DFT results

r²SCAN gives orthorhombic Y₂Cu₃Al (space group Fmmm, orthorhombic) a ⟨q_Bader⟩(Y) of 1.67 e, a ⟨q_Bader⟩(Cu) of -1.19 e and a ⟨q_Bader⟩(Al) of 0.23 e.

r²SCAN+U predicts that rhombohedral BaCo(AsO₄)₂ (space group R-3, rhombohedral) has a ⟨q_Bader⟩(Ba) of 1.71 e, a ⟨q_Bader⟩(Co) of 1.78 e, a ⟨q_Bader⟩(As) of 2.79 e and a ⟨q_Bader⟩(O) of -1.13 e.

r²SCAN predicts that tetragonal ZrTiCoPd (space group P4mm, tetragonal) has a ⟨q_Bader⟩(Zr) of 1.22 e, a ⟨q_Bader⟩(Ti) of 1.37 e, a ⟨q_Bader⟩(Co) of -1.31 e and a ⟨q_Bader⟩(Pd) of -1.27 e.

r²SCAN gives orthorhombic Sc₆Ru₅Ag (space group Immm, orthorhombic) a ⟨q_Bader⟩(Sc) of 1.49 e, a ⟨q_Bader⟩(Ru) of -1.57 e and a ⟨q_Bader⟩(Ag) of -1.11 e.

r²SCAN predicts that monoclinic Zr₃Au₄Al₂ (space group C2/m, monoclinic) has a ⟨q_Bader⟩(Zr) of 1.46 e, a ⟨q_Bader⟩(Au) of -1.77 e and a ⟨q_Bader⟩(Al) of 1.37 e.

r²SCAN predicts that Li6Yb(BO3)3 (space group P21/c) has a ⟨q_Bader⟩(Li) of 0.90 e, a ⟨q_Bader⟩(Yb) of 2.20 e, a ⟨q_Bader⟩(B) of 2.40 e and a ⟨q_Bader⟩(O) of -1.64 e.

r²SCAN+U predicts that orthorhombic Ca₂Mn₂O₅ (space group Ima2, orthorhombic) has a ⟨q_Bader⟩(Ca) of 1.59 e, a ⟨q_Bader⟩(Mn) of 1.73 e and a ⟨q_Bader⟩(O) of -1.33 e.

r²SCAN gives orthorhombic ScRh₃In₂ (space group Cmmm, orthorhombic) a ⟨q_Bader⟩(Sc) of 1.60 e, a ⟨q_Bader⟩(Rh) of -0.91 e and a ⟨q_Bader⟩(In) of 0.56 e.